Calculated properties

Cd$_3$HgS$_3$Te (No. 160) by PBEsol => unit-cell volume (hexagonal axes) 648.6 Å³, number of formula units Z 3, volume per atom 27.03 Å³
LuMgRhPt (No. 216) by PBEsol => volume of the unit cell 270.7 Å³, number of formula units Z 4
LaYNiCu (No. 38) by PET-OMat-S (machine-learned potential) => cell volume 178.9 Å³, number of atoms in the cell 8
LuTaO4 (P2/c) by HSE06 => volume of the conventional unit cell (Z = 2) 148.4 Å³, volume per atom 12.37 Å³
Ag3AlS4 (Pmm2) by r2SCAN => unit-cell volume 174.1 Å³, number of formula units Z 1, volume per atom 21.76 Å³
HfZrSn$_3$S$_5$Se$_5$ (No. 156) by PBE+D3(BJ) => volume of the conventional unit cell (Z = 1) 354.6 Å³
CdZn$_5$S$_4$Te$_2$ (No. 146) by PET-OMat-S (machine-learned potential) => volume of the conventional unit cell (hexagonal axes, 36 atoms) 867.8 Å³
Sr$_3$ZrSn$_2$O$_9$ (No. 65) by PW91 => volume of the unit cell (Z = 2) 428.5 Å³
In4Al2P3Sb3 (Cm) by PBE => volume of the unit cell 693.0 Å³, number of atoms in the cell 24, volume per atom 28.88 Å³
Ba3IrO5 (Immm) by r2SCAN => cell volume 300.1 Å³, number of formula units Z 2
Ge$_2$N$_2$O (No. 36) by PBEsol => cell volume V 277.2 Å³, number of formula units Z 4, volume per atom 13.86 Å³
Sr3Rh4Sn13 (Pm-3n) by r2SCAN => unit cell volume (40 atoms) 960.0 Å³
CrCu3TeSe3 (R3m) by r2SCAN => unit cell volume (hexagonal axes) 549.9 Å³, number of formula units Z 3
InGa$_2$N$_3$ (No. 156) by LDA => unit cell volume 74.08 Å³, number of atoms in the cell 6
NaLuS$_2$ (No. 12) by LDA => cell volume (8 atoms) 162.3 Å³, volume per atom 20.29 Å³
La$_5$CuBi$_3$ (No. 193) by r2SCAN+rVV10 => volume of the conventional unit cell (18 atoms) 559.8 Å³